## FeRu (R-3m)
PET-OMat-S (machine-learned potential) results
remark: not the ground state
unit cell volume (hexagonal axes): 77.31 Å³
number of formula units Z: 3

## Pb2TeS (P-4m2)
PET-OMat-S (machine-learned potential) results
unit cell volume: 168.6 Å³
number of formula units Z: 1
volume per atom: 42.15 Å³

## C12H8Br2CoN4 (Pnnm)
r2SCAN+rVV10 results
unit cell volume (Z = 2): 706.9 Å³

## BaV3O8 (C2/m)
PET-OMat-S (machine-learned potential) results
unit cell volume (24 atoms): 384.2 Å³

## CeRh2B2C (I4/mmm)
r2SCAN meta-GGA results
unit cell volume (12 atoms): 149.7 Å³

## CsH2SI (Pmma)
PET-OMat-S (machine-learned potential) results
remark: doubtful: it relaxed to a cell whose proportions differ from the given one's by over 8%
unit cell volume: 384.7 Å³
number of formula units Z: 2

## Cs4CdZnGe2 (C2/m)
PET-OMAD-S (machine-learned potential) results
unit cell volume: 609.9 Å³
number of formula units Z: 2

## indium nitride (P42/mnm)
r2SCAN meta-GGA results
unit cell volume (Z = 4): 130.4 Å³

## CuPS3 (P42/mnm)
r2SCAN meta-GGA results
unit cell volume (20 atoms): 419.5 Å³
volume per atom: 20.97 Å³

## tetragonal beryllium sulfate
PET-OMAD-S (machine-learned potential) results
unit cell volume (Z = 2): 143.2 Å³
volume per atom: 11.94 Å³

## W7Mn (R-3m)
r2SCAN meta-GGA results
unit cell volume (hexagonal axes): 747.4 Å³
number of formula units Z: 6
volume per atom: 15.57 Å³

## BaSrHfTiO6 (Pmm2)
DFT (PBEsol) results
unit cell volume: 132.7 Å³
number of formula units Z: 1

## Ir4Co (I4/m)
PET-OMat-S (machine-learned potential) results
unit cell volume: 138.1 Å³
number of formula units Z: 2

## Zr3GaN (Cmcm)
r2SCAN meta-GGA results
unit cell volume (20 atoms): 343.2 Å³
volume per atom: 17.16 Å³

## Na2ZnO2 (Ibam)
SevenNet-0 (machine-learned potential) results
unit cell volume (Z = 4): 276.8 Å³

## Fe3Pd4 (C2/m)
HSE06 hybrid DFT results
unit cell volume: 203.3 Å³
number of atoms in the cell: 14
volume per atom: 14.52 Å³

## Zr3Pt (Pm-3n)
r2SCAN meta-GGA results
unit cell volume: 161.2 Å³
number of atoms in the cell: 8

## AsTe (C2)
r2SCAN+rVV10 results
unit cell volume (Z = 4): 256.0 Å³
volume per atom: 32.00 Å³

## VMoC (P31m)
PET-OMat-S (machine-learned potential) results
unit cell volume: 105.9 Å³
number of atoms in the cell: 9
volume per atom: 11.76 Å³

## Zn3SSe2 (I-4m2)
HSE06 hybrid DFT results
unit cell volume (12 atoms): 264.6 Å³

## Re2TeSeS2 (P-1)
r2SCAN+rVV10 results
unit cell volume: 252.1 Å³
number of atoms in the cell: 12
volume per atom: 21.01 Å³

## Ca3Cd (Pm-3m)
HSE06 hybrid DFT results
unit cell volume (4 atoms): 141.3 Å³

## Cu3NiO6 (Cmmm)
r2SCAN meta-GGA results
unit cell volume (20 atoms): 194.4 Å³

## Hf3TaSi8 (C222)
PET-OMat-S (machine-learned potential) results
unit cell volume (24 atoms): 379.4 Å³
volume per atom: 15.81 Å³

## lithium oxide (Pnma)
MACE-MPA-0 (machine-learned potential) results
unit cell volume: 97.15 Å³
number of formula units Z: 4

## WMoO6 (P4cc)
MACE-MPA-0 (machine-learned potential) results
unit cell volume: 230.7 Å³
number of formula units Z: 2

## Ta2MoO8 (Cmm2)
AM05 results
unit cell volume: 303.9 Å³
number of atoms in the cell: 22

## BaMo2P2 (I4/mmm)
r2SCAN meta-GGA results
unit cell volume: 209.4 Å³
number of formula units Z: 2
volume per atom: 20.94 Å³

## CuAlTe2 (I-42d)
HSE06 hybrid DFT results
unit cell volume: 442.7 Å³
number of atoms in the cell: 16

## Mn2CoB2 (P4/mbm)
r2SCAN meta-GGA results
unit cell volume: 90.80 Å³
number of atoms in the cell: 10

## B2 MgAg (Pm-3m)
DFT (PBEsol) results
unit cell volume: 35.42 Å³
number of atoms in the cell: 2

## Rh31Sb (Pm-3m)
r2SCAN meta-GGA results
unit cell volume: 444.8 Å³
number of formula units Z: 1
volume per atom: 13.90 Å³